With r2SCAN shifted to the HSE06 gap, we obtain for Ca(HF2)2 (Fddd) a n(0) of 1.40, a clamped-ion dielectric permittivity ε(∞) of 1.96, a 589 nm refractive index of 1.40, a long-wavelength birefringence of 0.057, a birefringence at a wavelength of 589 nm of 0.058 and a constringence of 120.
With r2SCAN+rVV10 shifted to the HSE06 gap, we obtain for C4H10Co2Cs2O12P4 (P21/c, #14) a n(0) of 1.58, a clamped-ion dielectric permittivity ε(∞) of 2.50, a 589 nm refractive index of 1.59, a long-wavelength birefringence of 0.022, a birefringence at a wavelength of 589 nm of 0.023 and a constringence of 78.
With r2SCAN+U shifted to the HSE06 gap, we obtain for Cs2ZnNiF6 (R-3m, #166) a n(0) of 1.57, a clamped-ion dielectric permittivity ε(∞) of 2.47, a 589 nm refractive index of 1.58, a long-wavelength birefringence of 0.006, a birefringence at a wavelength of 589 nm of 0.006 and a constringence of 77.
With r2SCAN+U shifted to the HSE06 gap, we obtain for Mn3Fe2Ti(PO4)6 (P1, #1) a n(0) of 1.91, a clamped-ion dielectric permittivity ε(∞) of 3.65, a 589 nm refractive index of 2.09, a long-wavelength birefringence of 0.047, a birefringence at a wavelength of 589 nm of 0.230 and a photon energy at which the direct absorption coefficient reaches 1 μm⁻¹ of 2.32 eV.
Calculations on BiIn2TaO8 (Cmmm, #65) with r2SCAN shifted to the HSE06 gap yield a n(0) of 2.20, a clamped-ion dielectric permittivity ε(∞) of 4.85, a 589 nm refractive index of 2.38, a long-wavelength birefringence of 0.254, a birefringence at a wavelength of 589 nm of 0.260 and a photon energy at which the direct absorption coefficient reaches 1 μm⁻¹ of 2.25 eV.
Calculations on TlPbAlF6 (Imma, #74) with r2SCAN shifted to the HSE06 gap yield a n(0) of 1.66, a clamped-ion dielectric permittivity ε(∞) of 2.77, a 589 nm refractive index of 1.69, a long-wavelength birefringence of 0.007, a birefringence at a wavelength of 589 nm of 0.008 and a constringence of 39.
Calculations on kesterite Ag2ZnSiSe4 with r2SCAN shifted to the HSE06 gap yield a n(0) of 2.58, a clamped-ion dielectric permittivity ε(∞) of 6.66, a 589 nm refractive index of 2.88, a long-wavelength birefringence of 0.056, a birefringence at a wavelength of 589 nm of 0.035 and a photon energy at which the direct absorption coefficient reaches 1 μm⁻¹ of 2.12 eV.
With r2SCAN+U shifted to the HSE06 gap, we obtain for SrAg2MnV2O8 (C2/c, #15) a n(0) of 2.15, a clamped-ion dielectric permittivity ε(∞) of 4.60, a 589 nm refractive index of 2.23, a long-wavelength birefringence of 0.061, a birefringence at a wavelength of 589 nm of 0.067 and a constringence of 16.
Calculations on KPb2LaSe4 (P2/m, #10) with r2SCAN shifted to the HSE06 gap + SOC yield a n(0) of 2.97, a clamped-ion dielectric permittivity ε(∞) of 8.84, a 589 nm refractive index of 3.55, a long-wavelength birefringence of 0.162, a birefringence at a wavelength of 589 nm of 0.489 and a photon energy at which the direct absorption coefficient reaches 1 μm⁻¹ of 1.72 eV.
With r2SCAN shifted to the HSE06 gap, we obtain for NaSr2LaTi4O12 (P-42m, #111) a n(0) of 2.24, a clamped-ion dielectric permittivity ε(∞) of 5.03, a 589 nm refractive index of 2.33, a long-wavelength birefringence of 0.013, a birefringence at a wavelength of 589 nm of 0.014 and a constringence of 18.
Calculations on AmGe(PO4)2 (C2/m, #12) with r2SCAN shifted to the HSE06 gap yield a n(0) of 1.80, a clamped-ion dielectric permittivity ε(∞) of 3.25, a 589 nm refractive index of 1.96, a long-wavelength birefringence of 0.087, a birefringence at a wavelength of 589 nm of 0.195 and a photon energy at which the direct absorption coefficient reaches 1 μm⁻¹ of 2.09 eV.
Calculations on HgBr2 (P-3m1, #164) with r2SCAN+rVV10 shifted to the HSE06 gap yield a n(0) of 2.23, a clamped-ion dielectric permittivity ε(∞) of 4.97, a 589 nm refractive index of 2.35, a long-wavelength birefringence of 0.025, a birefringence at a wavelength of 589 nm of 0.014 and a constringence of 12. In the lab, HgBr2 (Cmc21) shows a refractive index of 1.879 (at 589 nm, least principal value).
With r2SCAN shifted to the HSE06 gap + SOC, we obtain for Bi2SeS2 (Immm, #71) a n(0) of 4.43, a clamped-ion dielectric permittivity ε(∞) of 19.6, a 589 nm refractive index of 4.89, a long-wavelength birefringence of 0.531, a birefringence at a wavelength of 589 nm of 1.461 and a photon energy at which the direct absorption coefficient reaches 1 μm⁻¹ of 0.59 eV.
Calculations on NaBi3O4Br2 (Amm2, #38) with r2SCAN shifted to the HSE06 gap + SOC yield a n(0) of 2.26, a clamped-ion dielectric permittivity ε(∞) of 5.09, a 589 nm refractive index of 2.36, a long-wavelength birefringence of 0.166, a birefringence at a wavelength of 589 nm of 0.196 and a constringence of 15.
Calculations on AgGaO(SeO4) (C2/c) with r2SCAN shifted to the HSE06 gap yield a n(0) of 1.92, a clamped-ion dielectric permittivity ε(∞) of 3.70, a 589 nm refractive index of 1.97, a long-wavelength birefringence of 0.027, a birefringence at a wavelength of 589 nm of 0.026 and a photon energy at which the direct absorption coefficient reaches 1 μm⁻¹ of 3.28 eV.
With r2SCAN shifted to the HSE06 gap, we obtain for Ba2Fe2OS2F2 (I4/mmm, #139) a n(0) of 2.06, a clamped-ion dielectric permittivity ε(∞) of 4.26, a 589 nm refractive index of 2.13, a long-wavelength birefringence of 0.143, a birefringence at a wavelength of 589 nm of 0.180 and a constringence of 21.
Calculations on Ag2CuPO4 (P1, #1) with r2SCAN shifted to the HSE06 gap yield a n(0) of 2.10, a clamped-ion dielectric permittivity ε(∞) of 4.42, a 589 nm refractive index of 2.34, a long-wavelength birefringence of 0.157, a birefringence at a wavelength of 589 nm of 0.339 and a photon energy at which the direct absorption coefficient reaches 1 μm⁻¹ of 2.22 eV.
With r2SCAN shifted to the HSE06 gap + SOC, we obtain for Sr4Bi2S (Cmce, #64) a n(0) of 3.05, a clamped-ion dielectric permittivity ε(∞) of 9.32, a 589 nm refractive index of 3.33, a long-wavelength birefringence of 0.207, a birefringence at a wavelength of 589 nm of 0.208 and a photon energy at which the direct absorption coefficient reaches 1 μm⁻¹ of 0.86 eV.
Calculations on CaBi2O4 (Cm, #8) with r2SCAN shifted to the HSE06 gap + SOC yield a n(0) of 2.35, a clamped-ion dielectric permittivity ε(∞) of 5.51, a 589 nm refractive index of 2.54, a long-wavelength birefringence of 0.075, a birefringence at a wavelength of 589 nm of 0.124 and a photon energy at which the direct absorption coefficient reaches 1 μm⁻¹ of 2.56 eV.
With r2SCAN shifted to the HSE06 gap, we obtain for LaNpO2S (P3m1, #156) a n(0) of 2.45, a clamped-ion dielectric permittivity ε(∞) of 6.01, a 589 nm refractive index of 2.92, a long-wavelength birefringence of 0.073, a birefringence at a wavelength of 589 nm of 0.293 and a photon energy at which the direct absorption coefficient reaches 1 μm⁻¹ of 1.85 eV.
Calculations on InHfF6 (Fm-3m, #225) with r2SCAN shifted to the HSE06 gap yield a n(0) of 1.76, a clamped-ion dielectric permittivity ε(∞) of 3.11, a 589 nm refractive index of 0.61, a photon energy at which the direct absorption coefficient reaches 1 μm⁻¹ of 1.66 eV, a calculated absorption onset relative to the band gap of 0.09 eV and a photon energy at which the direct absorption coefficient reaches 10 μm⁻¹ of 1.66 eV.
With r2SCAN shifted to the HSE06 gap + SOC, we obtain for BiAuTe2 (R-3m, #166) a n(0) of 3.86, a clamped-ion dielectric permittivity ε(∞) of 14.9, a 589 nm refractive index of 4.73, a long-wavelength birefringence of 0.083, a birefringence at a wavelength of 589 nm of 1.473 and a photon energy at which the direct absorption coefficient reaches 1 μm⁻¹ of 0.87 eV.
Calculations on CsPuSnI6 (P312, #149) with r2SCAN+rVV10 shifted to the HSE06 gap yield a n(0) of 1.98, a clamped-ion dielectric permittivity ε(∞) of 3.91, a 589 nm refractive index of 2.07, a long-wavelength birefringence of 0.041, a birefringence at a wavelength of 589 nm of 0.072 and a photon energy at which the direct absorption coefficient reaches 1 μm⁻¹ of 2.51 eV.
Calculations on Ba2Ca3Bi4 (P21/c, #14) with r2SCAN+rVV10 shifted to the HSE06 gap yield a n(0) of 3.67, a clamped-ion dielectric permittivity ε(∞) of 13.5, a 589 nm refractive index of 3.50, a long-wavelength birefringence of 0.621, a birefringence at a wavelength of 589 nm of 0.652 and a photon energy at which the direct absorption coefficient reaches 1 μm⁻¹ of 0.88 eV.